| formula | symmetry | functional | result |
|---|---|---|---|
| Rh₃GdB₂ | P6/mmm, no. 191 | r²SCAN | number of electrons in occupied 2p states per B atom 2.4; occupied B 2p band centre relative to E_F -4.42 eV |
| Rb2PbF6 | P-3m1 | r²SCAN | number of electrons in occupied 4p states per Rb atom 6.0; occupied Rb 4p band center relative to the valence band maximum -6.22 eV; number of electrons in occupied 6s states per Pb atom 0.8; occupied Pb 6s band center relative to the valence band maximum -5.33 eV; number of electrons in occupied 6p states per Pb atom 0.7; occupied Pb 6p band center relative to the valence band maximum -2.19 eV |
| NaLaPd2In4 | Amm2 | r²SCAN | number of electrons in occupied 5s states per In atom 1.1; occupied In 5s band centre relative to E_F -5.78 eV; number of electrons in occupied 5p states per In atom 2.1; occupied In 5p band centre relative to E_F -2.69 eV |
| ZrAu₂RbCsTe₄ | P2, no. 3 | r2SCAN+rVV10 | number of electrons in occupied 5p states per Cs atom 6.0; occupied Cs 5p band center relative to the valence band maximum -8.80 eV; number of electrons in occupied 4p states per Rb atom 6.0; occupied Rb 4p band center relative to the valence band maximum -11.71 eV; number of electrons in occupied 5d states per Au atom 9.8; occupied Au 5d band center relative to the valence band maximum -3.88 eV |
| Mo₂CeTlO₈ | P3̄m1, no. 164 | r2SCAN+U | number of electrons in occupied 4f states per Ce atom 1.2; occupied Ce 4f band center relative to the valence band maximum -0.31 eV; number of electrons in occupied 4d states per Mo atom 3.4; occupied Mo 4d band center relative to the valence band maximum -6.24 eV; number of electrons in occupied 2p states per O atom 4.7; occupied O 2p band center relative to the valence band maximum -4.57 eV |
| AlCoY | Pnma, no. 62 | r²SCAN | number of electrons in occupied 4d states per Y atom 2.2; occupied Y 4d band centre relative to E_F -2.05 eV; number of electrons in occupied 3d states per Co atom 8.0; occupied Co 3d band centre relative to E_F -1.54 eV; number of electrons in occupied 3p states per Al atom 2.3; occupied Al 3p band centre relative to E_F -2.65 eV |
| GaBa₂Si | P2₁/m, no. 11 | r²SCAN | number of electrons in occupied 5p states per Ba atom 6.0; occupied Ba 5p band centre relative to E_F -14.03 eV; number of electrons in occupied 4s states per Ga atom 1.4; occupied Ga 4s band centre relative to E_F -5.85 eV; number of electrons in occupied 4p states per Ga atom 2.8; occupied Ga 4p band centre relative to E_F -1.85 eV |
| BiLuO₄ | P2/c, no. 13 | r²SCAN | number of electrons in occupied 6p states per Bi atom 1.1; occupied Bi 6p band center relative to the valence band maximum -3.91 eV; number of electrons in occupied 2p states per O atom 4.9; occupied O 2p band center relative to the valence band maximum -2.06 eV |
| Ho5Ru19P12 | P-62m | r²SCAN | number of electrons in occupied 5d states per Ho atom 2.1; occupied Ho 5d band centre relative to E_F -2.90 eV; number of electrons in occupied 4d states per Ru atom 7.4; occupied Ru 4d band centre relative to E_F -2.66 eV; number of electrons in occupied 3p states per P atom 3.3; occupied P 3p band centre relative to E_F -5.14 eV |
| Nb2AsP | Imm2 | r²SCAN | number of electrons in occupied 3p states per P atom 3.5; occupied P 3p band centre relative to E_F -3.91 eV |
| SnIn₃Mg₄ | Pmma, no. 51 | r²SCAN | number of electrons in occupied 5p states per Sn atom 3.3; occupied Sn 5p band centre relative to E_F -3.12 eV |
| Al₃Pd₂Ca | Cmcm, no. 63 | r²SCAN | number of electrons in occupied 4d states per Pd atom 9.3; occupied Pd 4d band centre relative to E_F -4.04 eV; number of electrons in occupied 3p states per Al atom 2.4; occupied Al 3p band centre relative to E_F -3.14 eV |
| C10H10N4PtS4 | P-1 | r2SCAN+rVV10 | number of electrons in occupied 1s states per H atom 0.6; occupied H 1s band center relative to the valence band maximum -6.82 eV; number of electrons in occupied 3p states per S atom 4.1; occupied S 3p band center relative to the valence band maximum -3.83 eV |
| K3Mn2Br3Cl4 | Immm | r2SCAN+U+rVV10 | number of electrons in occupied 3p states per Cl atom 5.7; occupied Cl 3p band center relative to the valence band maximum -1.93 eV |
| Bi₂InHf | R3̄m, no. 166 | r2SCAN+rVV10 | number of electrons in occupied 6s states per Bi atom 1.8; occupied Bi 6s band centre relative to E_F -11.13 eV; number of electrons in occupied 6p states per Bi atom 3.2; occupied Bi 6p band centre relative to E_F -3.21 eV |
| PtRh₅Fe₆ | P2/m, no. 10 | r²SCAN | number of electrons in occupied 3d states per Fe atom 6.4; occupied Fe 3d band centre relative to E_F -3.89 eV; number of electrons in occupied 4d states per Rh atom 8.4; occupied Rh 4d band centre relative to E_F -3.19 eV; number of electrons in occupied 5d states per Pt atom 9.0; occupied Pt 5d band centre relative to E_F -4.21 eV |
| Ni6GaAl | P4/mmm | r²SCAN | number of electrons in occupied 3p states per Al atom 2.4; occupied Al 3p band centre relative to E_F -4.35 eV |
| Zn₉Au₂Y₃ | Immm, no. 71 | r²SCAN | number of electrons in occupied 4d states per Y atom 2.7; occupied Y 4d band centre relative to E_F -2.22 eV; number of electrons in occupied 5d states per Au atom 9.7; occupied Au 5d band centre relative to E_F -5.05 eV; number of electrons in occupied 3d states per Zn atom 10; occupied Zn 3d band centre relative to E_F -7.53 eV |
| In₄Ba₃O₉ | R32, no. 155 | r²SCAN | number of electrons in occupied 2p states per O atom 5.1; occupied O 2p band center relative to the valence band maximum -1.52 eV |
| CrMgP₄O₁₂ | C2/c, no. 15 | r2SCAN+U | number of electrons in occupied 3d states per Cr atom 4.3; occupied Cr 3d band center relative to the valence band maximum -1.97 eV; number of electrons in occupied 3p states per P atom 0.9; occupied P 3p band center relative to the valence band maximum -8.25 eV; number of electrons in occupied 2p states per O atom 4.8; occupied O 2p band center relative to the valence band maximum -6.14 eV |
| Al₃Ru₂La₃ | C2/m, no. 12 | r²SCAN | number of electrons in occupied 3p states per Al atom 2.0; occupied Al 3p band centre relative to E_F -1.84 eV |
| Ba2LaRh4Sb3 | P-4m2 | r²SCAN | number of electrons in occupied 4d states per Rh atom 8.6; occupied Rh 4d band centre relative to E_F -2.30 eV; number of electrons in occupied 5s states per Sb atom 1.6; occupied Sb 5s band centre relative to E_F -9.81 eV; number of electrons in occupied 5p states per Sb atom 3.7; occupied Sb 5p band centre relative to E_F -3.32 eV |
| Ag₃Y₃Ge₂Si | P6̄2m, no. 189 | r²SCAN | number of electrons in occupied 4d states per Y atom 2.1; occupied Y 4d band centre relative to E_F -2.62 eV; number of electrons in occupied 4d states per Ag atom 9.7; occupied Ag 4d band centre relative to E_F -5.36 eV; number of electrons in occupied 4s states per Ge atom 1.4; occupied Ge 4s band centre relative to E_F -8.90 eV |
| AcMgRbBr₆ | P3̄1c, no. 163 | r2SCAN+rVV10 | number of electrons in occupied 4p states per Rb atom 6.0; occupied Rb 4p band center relative to the valence band maximum -8.69 eV; number of electrons in occupied 6d states per Ac atom 1.6; number of electrons in occupied 5f states per Ac atom 0.4; occupied Ac 5f band center relative to the valence band maximum -0.71 eV; number of electrons in occupied 4p states per Br atom 5.5 |
| La4BiNTe | Cmcm | r2SCAN+rVV10 | number of electrons in occupied 6p states per Bi atom 3.6; occupied Bi 6p band centre relative to E_F -2.47 eV; number of electrons in occupied 2p states per N atom 3.8; occupied N 2p band centre relative to E_F -3.11 eV; number of electrons in occupied 5s states per Te atom 1.6; occupied Te 5s band centre relative to E_F -12.16 eV |
| Bi₂Au₃K₃ | R3̄m, no. 166 | r2SCAN+rVV10 | number of electrons in occupied 6p states per Bi atom 4.1; occupied Bi 6p band center relative to the valence band maximum -1.71 eV |
| C₁₅H₁₃N₃O₂ | Pc, no. 7 | r2SCAN+rVV10 | number of electrons in occupied 2p states per C atom 2.8; occupied C 2p band center relative to the valence band maximum -5.30 eV; number of electrons in occupied 1s states per H atom 0.7; occupied H 1s band center relative to the valence band maximum -6.43 eV; number of electrons in occupied 2p states per O atom 4.4; occupied O 2p band center relative to the valence band maximum -4.23 eV |
| Au(AsF6)F | Imma | r²SCAN | number of electrons in occupied 2p states per F atom 5.5; occupied F 2p band center relative to the valence band maximum -3.66 eV |
| C₁₆H₂Br₂F₁₀N₄ | P1̄, no. 2 | r2SCAN+rVV10 | number of electrons in occupied 4p states per Br atom 4.9; occupied Br 4p band center relative to the valence band maximum -1.86 eV; number of electrons in occupied 2p states per F atom 5.2; occupied F 2p band center relative to the valence band maximum -5.76 eV |
| HgLaGe | C2/m, no. 12 | r²SCAN | number of electrons in occupied 4s states per Ge atom 1.4; occupied Ge 4s band centre relative to E_F -8.61 eV; number of electrons in occupied 4p states per Ge atom 2.8; occupied Ge 4p band centre relative to E_F -2.81 eV |
| Sn₂Au₂PdSb₂ | C2/m, no. 12 | r²SCAN | number of electrons in occupied 4d states per Pd atom 9.3; occupied Pd 4d band centre relative to E_F -3.71 eV; number of electrons in occupied 5d states per Au atom 9.6; occupied Au 5d band centre relative to E_F -5.25 eV; number of electrons in occupied 5s states per Sn atom 1.7; occupied Sn 5s band centre relative to E_F -7.14 eV |
| Bi₂Au₂Ag₃ | C2/m, no. 12 | r²SCAN | number of electrons in occupied 4d states per Ag atom 9.9; occupied Ag 4d band centre relative to E_F -4.78 eV; number of electrons in occupied 5d states per Au atom 9.7; occupied Au 5d band centre relative to E_F -4.60 eV; number of electrons in occupied 6s states per Bi atom 1.9; occupied Bi 6s band centre relative to E_F -11.05 eV |